Ba5P2O2 (space group Ima2), electrons | r2SCAN + spin-orbit coupling | thermopower S with 1e+18 carriers/cm³ at 300 K -382 μV K⁻¹ | thermopower S with 1e+19 carriers/cm³ at 300 K -196 μV K⁻¹ | thermopower S with 1e+20 carriers/cm³ at 300 K -71 μV K⁻¹ | thermopower S with 1e+21 carriers/cm³ at 300 K -38 μV K⁻¹
AgCuB2F8 (space group P-3m1), holes | r2SCAN + spin-orbit coupling (remark: The undoped crystal's own electrons and holes change the coefficient by 10 μV/K or more up to 10¹⁹ per cm³ at 600 K and up to 10²⁰ at 900 K, and the second set's often at heavier doping and lower temperature too. Those values, of which some even have their sign reversed, hang on the gap, and on giving electrons and holes the same relaxation time. r2SCAN usually makes a gap too narrow. HSE06 gives these bands a gap of 3.28 eV; The holes are so heavy that they may hop rather than move in bands, which the calculation assumes) | thermopower S with 1e+18 carriers/cm³ at 300 K 861 μV K⁻¹ | thermopower S with 1e+19 carriers/cm³ at 300 K 662 μV K⁻¹ | thermopower S with 1e+20 carriers/cm³ at 300 K 464 μV K⁻¹ | thermopower S with 1e+21 carriers/cm³ at 300 K 262 μV K⁻¹
α-stannous sulfide, conduction electrons | HSE06 + spin-orbit coupling | thermopower S with 1e+18 carriers/cm³ at 300 K -379 μV K⁻¹ | thermopower S with 1e+19 carriers/cm³ at 300 K -191 μV K⁻¹ | thermopower S with 1e+20 carriers/cm³ at 300 K -61 μV K⁻¹ | thermopower S with 1e+21 carriers/cm³ at 300 K -38 μV K⁻¹
BaTi2O5 (BT2) (space group C2/m), holes | HSE06 + spin-orbit coupling | thermopower S with 1e+18 carriers/cm³ at 300 K 661 μV K⁻¹ | thermopower S with 1e+19 carriers/cm³ at 300 K 462 μV K⁻¹ | thermopower S with 1e+20 carriers/cm³ at 300 K 264 μV K⁻¹ | thermopower S with 1e+21 carriers/cm³ at 300 K 71 μV K⁻¹
Hg2(H4TeO6)(H6TeO6)·2H2O (space group P-1), conduction electrons | HSE06 + spin-orbit coupling | thermopower S with 1e+18 carriers/cm³ at 300 K -583 μV K⁻¹ | thermopower S with 1e+19 carriers/cm³ at 300 K -386 μV K⁻¹ | thermopower S with 1e+20 carriers/cm³ at 300 K -198 μV K⁻¹ | thermopower S with 1e+21 carriers/cm³ at 300 K -47 μV K⁻¹
ordered In0.875Al0.125P (space group F-43m), holes | HSE06 + spin-orbit coupling | thermopower S with 1e+18 carriers/cm³ at 300 K 522 μV K⁻¹ | thermopower S with 1e+19 carriers/cm³ at 300 K 328 μV K⁻¹ | thermopower S with 1e+20 carriers/cm³ at 300 K 158 μV K⁻¹ | thermopower S with 1e+21 carriers/cm³ at 300 K 48 μV K⁻¹
Rb2LiVO4 (rubidium lithium vanadium oxide) (space group Cmc21), holes | HSE06 + spin-orbit coupling (remark: The holes are so heavy that they may hop rather than move in bands, which the calculation assumes) | thermopower S with 1e+18 carriers/cm³ at 300 K 736 μV K⁻¹ | thermopower S with 1e+19 carriers/cm³ at 300 K 538 μV K⁻¹ | thermopower S with 1e+20 carriers/cm³ at 300 K 342 μV K⁻¹ | thermopower S with 1e+21 carriers/cm³ at 300 K 156 μV K⁻¹
SrAl4Sb2O12 (space group I4/m), holes | r2SCAN + spin-orbit coupling | thermopower S with 1e+18 carriers/cm³ at 300 K 572 μV K⁻¹ | thermopower S with 1e+19 carriers/cm³ at 300 K 375 μV K⁻¹ | thermopower S with 1e+20 carriers/cm³ at 300 K 188 μV K⁻¹ | thermopower S with 1e+21 carriers/cm³ at 300 K 51 μV K⁻¹
SrAu2P4 (strontium gold phosphide) (space group Fddd), holes | HSE06 + spin-orbit coupling | thermopower S with 1e+18 carriers/cm³ at 300 K 518 μV K⁻¹ | thermopower S with 1e+19 carriers/cm³ at 300 K 320 μV K⁻¹ | thermopower S with 1e+20 carriers/cm³ at 300 K 126 μV K⁻¹ | thermopower S with 1e+21 carriers/cm³ at 300 K 18 μV K⁻¹
AgInS2 (silver indium disulfide) (space group R-3m), holes | r2SCAN + spin-orbit coupling (remark: The undoped crystal's own electrons and holes change the coefficient by 10 μV/K or more up to 10¹⁹ per cm³ at 600 K and up to 10²⁰ at 900 K, and the second set's often at heavier doping and lower temperature too. Those values, of which some even have their sign reversed, hang on the gap, and on giving electrons and holes the same relaxation time. r2SCAN usually makes a gap too narrow. HSE06 gives these bands a gap of 0.90 eV) | thermopower S with 1e+18 carriers/cm³ at 300 K 677 μV K⁻¹ | thermopower S with 1e+19 carriers/cm³ at 300 K 483 μV K⁻¹ | thermopower S with 1e+20 carriers/cm³ at 300 K 286 μV K⁻¹ | thermopower S with 1e+21 carriers/cm³ at 300 K 96 μV K⁻¹
Zn2CsHP2O8 (space group Cmce), conduction electrons | HSE06 + spin-orbit coupling | thermopower S with 1e+18 carriers/cm³ at 300 K -405 μV K⁻¹ | thermopower S with 1e+19 carriers/cm³ at 300 K -214 μV K⁻¹ | thermopower S with 1e+20 carriers/cm³ at 300 K -69 μV K⁻¹
intermetallic CaMg2Bi2 (space group P-3m1), holes | r2SCAN + spin-orbit coupling (remark: The undoped crystal's own electrons and holes change the coefficient by 10 μV/K or more up to 10¹⁸ per cm³ at 600 K and up to 10¹⁹ at 900 K, and the second set's often at heavier doping and lower temperature too. Those values hang on the gap, and on giving electrons and holes the same relaxation time. r2SCAN usually makes a gap too narrow. HSE06 gives these bands a gap of 0.51 eV) | thermopower S with 1e+18 carriers/cm³ at 300 K 321 μV K⁻¹ | thermopower S with 1e+19 carriers/cm³ at 300 K 162 μV K⁻¹ | thermopower S with 1e+20 carriers/cm³ at 300 K 62 μV K⁻¹